Compound; Space group; Method; Result
Te2Ti; Fd-3m, No. 227; mBEEF; unit cell volume (Z = 16) 1388 Å³
Ga7As4Sb3; R3; PBE; unit cell volume (hexagonal axes, 42 atoms) 1105 Å³
As2PS6; P-31m, No. 162; r²SCAN+D3(BJ); "unit cell volume 181.0 Å³; number of atoms in the cell 9; volume per atom 20.11 Å³"
GePbMg2O4; Pmm2; r²SCAN+rVV10; "unit cell volume 130.1 Å³; number of atoms in the cell 8"
Mg14TiVO16; P4/mmm; r²SCAN+U; "unit cell volume 303.7 Å³; number of atoms in the cell 32"
Na2O3Se; P321, No. 150; PBEsol; unit cell volume (12 atoms) 171.3 Å³
AuPdPt10; C2/m, No. 12; r²SCAN; "unit cell volume 370.0 Å³; number of formula units Z 2"
CoIr5Ni2; P-4m2, No. 115; r²SCAN; unit cell volume (8 atoms) 104.0 Å³
BiCsNa2; R-3m, No. 166; r²SCAN; unit cell volume (hexagonal axes, 12 atoms) 493.3 Å³
Cd3MgS3Se; Pmmm, No. 47; r²SCAN; "unit cell volume 163.4 Å³; number of atoms in the cell 8; volume per atom 20.42 Å³"
SV; Pnma, No. 62; MS0; "unit cell volume 108.5 Å³; number of atoms in the cell 8; volume per atom 13.56 Å³"
Cs3Au2I; P4/mmm; r²SCAN; "unit cell volume 255.7 Å³; number of atoms in the cell 6; volume per atom 42.62 Å³"
ILa3O4; P4/mmm, No. 123; r²SCAN; unit cell volume (8 atoms) 168.6 Å³
Hg3S2Te; I-4m2, No. 119; Stillinger-Weber (force field); unit cell volume (Z = 2) 331.9 Å³
orthorhombic perovskite BaO3Ti; -; PBEsol; "unit cell volume 126.8 Å³; number of formula units Z 2; volume per atom 12.68 Å³"
Cu4P3Se4; P-1; PBEsol; "unit cell volume (22 atoms) 426.8 Å³; volume per atom 19.40 Å³"
PbSbAsO6; P312; LDA; unit cell volume (9 atoms) 120.0 Å³
zinc-blende CdS; -; rVV10; unit cell volume (Z = 4) 209.0 Å³
Ga3InS4; P3m1, No. 156; MACE-MPA-0+D3(BJ) (machine-learned potential); "unit cell volume 184.1 Å³; number of formula units Z 1"
Ni3P2; P-4m2, No. 115; PBEsol; unit cell volume (Z = 1) 59.28 Å³
C2N3Nb4Ta; P-6m2, No. 187; MACE-MPA-0 (machine-learned potential); "unit cell volume 112.5 Å³; number of formula units Z 1"
alpha-quartz O2Si; P3121, No. 152; PET-OMat-S (machine-learned potential); "unit cell volume 119.7 Å³; number of formula units Z 3"
Mg2Pt9Ru; P4/mmm, No. 123; HSE06; "unit cell volume (12 atoms) 179.1 Å³; volume per atom 14.92 Å³"
GeSbSe; C2/m, No. 12; rev-vdW-DF2; unit cell volume (Z = 4) 339.7 Å³